crystal  space group  theory  ΔE(VB1–VB2) [eV]
C10H6F2N4  P-1  r2SCAN+rVV10  0.00